Calculated properties

MACE-MPA-0 (machine-learned potential) run on Al2Co3B2 (Cmmm) finished: volume of the conventional unit cell = 135.7 Å³, number of atoms in the cell = 14
r2SCAN run on Nb3Mn3ZnSi2 (P-62m) finished: conventional cell volume (9 atoms) = 134.5 Å³
r2SCAN+rVV10 run on CdCe2Rb2Se6 (C2/m) finished: unit cell volume = 723.6 Å³, number of atoms in the cell = 22
rVV10 run on VSe2 (P6_3/mmc) finished: unit cell volume (12 atoms) = 250.4 Å³
rev-vdW-DF2 run on RuNiCu (Imm2) finished: unit-cell volume = 73.28 Å³, number of formula units Z = 2
r2SCAN run on Ti3LaBa2H3O6 (P4/mmm) finished: cell volume (Z = 1) = 189.6 Å³
PET-OMat-S (machine-learned potential) run on GaInAg2Sr (Imm2) finished: unit cell volume = 242.7 Å³, number of atoms in the cell = 10
rev-vdW-DF2 run on CdSn3O4 (P4mm) finished: unit cell volume (Z = 1) = 151.5 Å³